F$_6$MgMn$_2$ (No. 148) by r2SCAN+U -> cell volume V (hexagonal axes) 405.5 Å³, number of formula units Z 3, volume per atom 15.02 Å³
In2Ga2Se3Te (P3m1) by PBE+D4 -> unit cell volume 227.0 Å³, number of atoms in the cell 8
GePbSi$_{14}$ (No. 111) by MACE-MPA-0 (machine-learned potential) -> volume of the conventional unit cell (Z = 1) 346.5 Å³, volume per atom 21.66 Å³
SrCu3InS4 (Ama2) by DFT-r2SCAN -> cell volume (36 atoms) 727.8 Å³
F$_6$NbZn (No. 148) by DFT-r2SCAN -> cell volume V (hexagonal axes) 321.6 Å³, number of formula units Z 3
FeGeMnRh (No. 216) by HISS (remark: doubtful) -> unit cell volume 217.3 Å³, number of formula units Z 4, volume per atom 13.58 Å³
HfMn$_3$PdRh$_3$ (No. 166) by DFT-r2SCAN -> conventional cell volume (hexagonal axes) 361.9 Å³, number of atoms in the cell 24, volume per atom 15.08 Å³
ordered CaCuSi$_{0.5}$Ge$_{0.5}$ (No. 187) by HSE12+SOC (remark: doubtful: it relaxed to a cell whose proportions differ from the given one's by over 8%) -> cell volume (6 atoms) 125.8 Å³, volume per atom 20.97 Å³
BiF$_3$In$_2$O$_3$ (No. 2) by DFT-r2SCAN -> unit-cell volume (18 atoms) 243.9 Å³
Nb2O2IBr3 (P1) by rVV10 -> unit-cell volume 194.5 Å³, number of formula units Z 1, volume per atom 24.31 Å³
LaY2Ga6 (P6/mmm) by DFT-r2SCAN -> unit cell volume (9 atoms) 197.0 Å³
ClCrO (No. 59) by HSEsol -> volume of the unit cell 99.24 Å³, number of atoms in the cell 6
CuIn$_2$Ti$_2$Zr (No. 139) by r2SCAN+SOC -> unit cell volume 439.9 Å³, number of atoms in the cell 24
GaLuO$_3$ (No. 161) by AM05 -> conventional cell volume (hexagonal axes, 30 atoms) 339.4 Å³, volume per atom 11.31 Å³
YNiAl (P-62m) by MACE-MPA-0 (machine-learned potential) -> volume of the unit cell 165.2 Å³, number of atoms in the cell 9
As$_2$CdGeK (No. 2) by r2SCAN+rVV10 -> unit-cell volume (20 atoms) 518.6 Å³